DFT results

With r2SCAN+rVV10, with faces that a learned potential relaxed and DFT didn't, we obtain for ordered ZnSn₀.₅Ge₀.₅As₂ (space group I4̄) (face: (0 0 1)) a formation energy of a 5 nm particle, from slabs that a learned potential relaxed and DFT didn't of -0.063 eV per atom.